Calculated properties

Within the RPA on formation and cohesion (on r2SCAN's orbitals), FeCoB2 in Pmn21 is found to have an atomisation energy per atom within the random phase approximation (RPA) of 5.15 eV/atom. Pd₃S₈ in #148 was studied in the RPA on formation and cohesion (on r2SCAN's orbitals), where its atomisation energy per atom within the random phase approximation (RPA) equals 3.13 eV/atom and its formation energy E_f at the RPA level equals -0.17 eV/atom. Li₄InF₇ in #216 was studied in the RPA on formation and cohesion (on r2SCAN's orbitals), where its atomisation energy per atom within the random phase approximation (RPA) equals 4.11 eV/atom. ZrCd₇ in #225 was studied in the RPA on formation and cohesion (on r2SCAN's orbitals), where its atomisation energy per atom within the random phase approximation (RPA) equals 1.66 eV/atom. NiAu₇ in #225 was studied in the RPA on formation and cohesion (on r2SCAN's orbitals), where its atomisation energy per atom within the random phase approximation (RPA) equals 3.34 eV/atom and its formation energy E_f at the RPA level equals 0.063 eV/atom.